Computed values

Task: estimate the r2SCAN result for TmRuGa3 (Pm-3m).
Answer: superconducting gap Δ neglecting 4f magnetic moments 0.016 meV, London penetration depth in the absence of 4f moments 62 nm, coherence length in the absence of 4f local moments 5000 nm, phonon-enhanced Sommerfeld coefficient 5.1 mJ/(K² mol of formula units), spin-summed Fermi-level DOS 0.32 per eV per atom and unscreened plasma energy ħω_pl 3.7 eV

Task: estimate the r2SCAN with HSE06 band edges result for Ti_Ta in ZnTa2O6 (zinc tantalate) (P4_2/mnm) (growth conditions giving the lowest defect formation energy).
Answer: energy of formation for net charge +1 with the electron chemical potential at the VBM 1.03 eV, energy of formation for net charge -1 with the electron chemical potential at the VBM 2.44 eV and energy of formation for net charge -2 with the electron chemical potential at the VBM 6.33 eV

Task: estimate the r2SCAN result for LaPdAuGe2 (P4/nmm).
Answer: average La Bader charge 1.62 e, average Pd Bader charge -0.84 e, average Au Bader charge -0.72 e and average Ge Bader charge -0.03 e

Task: estimate the r2SCAN result for NaYO2 (sodium yttrium oxide) (P6_3/mmc) (-2% uniaxial deformation along [11-20]).
Answer: total (electronic + ionic) dielectric constant 13.6

Task: estimate the r2SCAN with HSE06 band edges result for H_i in MgCN2 (magnesium cyanamide) (P6_3/mmc).
Answer: transition level ε(+/-) measured from the VBM 2.50 eV and transition level ε(+/-) measured down from the CBM 2.47 eV

Q: What does r2SCAN+U give for Sr4Mn3O10 (Cmce)?
A: The rms atomic displacement of strontium per Cartesian direction at 298 K is 0.087 Å, the rms atomic displacement of manganese per Cartesian direction at 298 K is 0.061 Å and the rms atomic displacement of oxygen per Cartesian direction at 298 K is 0.091 Å.

Task: estimate the HSE06 result for the (101) facet of ZnNi9O10 (P-1) (terminated by 2 O (out of Ni2O2) over 2 Ni (out of Ni2O2), Ni2O2 and ZnNiO2, from the bulk band edges).
Answer: CBM depth below vacuum 3.91 eV

Q: What does r2SCAN+rVV10 give for CuZrSbO5 (Cc)?
A: The calculated energy gap is 1.06 eV.

Task: estimate the r2SCAN+rVV10 with HSE06 band edges result for cubic Ge(110) covered by orthorhombic SrSnO3(001), lattice match 2.
Answer: hole barrier from the film into the substrate -3.56 eV and electron barrier from the substrate into the film -0.659 eV

Q: What does r2SCAN give for CaPt5As (R-3)?
A: The density of states at the Fermi level with spin-orbit coupling is 0.56 per eV per atom.

Q: What does PET-MAD-S 1.6 (machine-learned potential) give for M'-YTaO4 (P2/c)?
A: The lowest ω_opt(Γ) (< 0 if imaginary) is 119.9 cm^-1.

Task: estimate the r2SCAN result for Mg3In (R-3m).
Answer: interband part of Im ε(ω) at a photon energy of 0.5 eV 128, interband part of Im ε(ω) at a photon energy of 0.75 eV 89, interband part of Im ε(ω) at a photon energy of 1 eV 63, interband part of Im ε(ω) at a photon energy of 1.25 eV 49, interband part of Im ε(ω) at a photon energy of 1.5 eV 34 and interband part of Im ε(ω) at a photon energy of 2 eV 21

Task: estimate the mBEEF result for Cd5Se3Te2 (R3m).
Answer: atomic volume 31.7 Å³ per atom

Q: What does r2SCAN give for filled skutterudite YbCo4P12?
A: The zz component of the Yb electric-field-gradient tensor in its principal axis system is 0.00 ×10²¹ V/m², the zz component of the Co electric-field-gradient tensor in its principal axis system is -0.77 ×10²¹ V/m², the Co quadrupolar asymmetry parameter ηQ is 0.00, the Co NQCC (absolute value) is 7.79 MHz, the frequency of the uppermost Co NQR line is 1.67 MHz and the zz component of the P electric-field-gradient tensor in its principal axis system is -4.60 ×10²¹ V/m².

Task: estimate the HSE06 result for N_O-Ti_In in bixbyite indium(III) oxide (remark: N_O–Ti_In(+5) may not be converged).
Answer: transition level ε(5+/3+) measured from the VBM 0.47 eV and transition level ε(5+/3+) measured down from the CBM 2.13 eV

Q: What does r2SCAN give for Ca3NiPt8 (R-3m)?
A: The ΔHf is -0.76 eV atom⁻¹.

Q: What does r2SCAN+rVV10 give for CsTl2BiBr6 (R3)?
A: The density-of-states mass of conduction electrons is 6.1 m₀, the effective density of states for electrons at room temperature is 3.8e+20 cm⁻³, the E_CB2 − E_CB1 is 0.09 eV, the hole effective mass mp* is 2.1 m₀, the m*_DOS,h is 2.2 m₀ and the valence band effective density of states Nv at room temperature is 8.3e+19 cm⁻³.

Task: estimate the r2SCAN+U result for KTl2NpBr6 (P2_1/c).
Answer: E_above_hull 24 meV per atom and theoretical density 5.17 g/cm3

Task: estimate the r2SCAN result for In6IrO12 (R-3).
Answer: theoretical density 7.66 g/cm3, decomposition energy (negative if stable) 22 meV per atom and cohesive energy 4.52 eV atom⁻¹

Task: estimate the r2SCAN result for Sc2S (P6_3mc).
Answer: total magnetic moment per atom 0.06 Bohr magnetons per atom

Q: What does r2SCAN give for V6RhNi (Pm-3)?
A: The ΔHf is -0.26 eV atom⁻¹.

Q: What does r2SCAN+rVV10 give for Fr2Se2 (Immm)?
A: The mean Bader atomic volume of francium is 45.8 Å^3 and the mean Bader atomic volume of selenium is 42.4 Å^3.

Q: What does r2SCAN give for the (311) facet of Fe2MoAl (Fm-3m)?
A: The work function φ is 4.06 eV.

Q: What does AM05 give for AlB5P5As (Pm)?
A: The DOS near EF (about ±0.4 eV) is 0.060 states/eV per atom.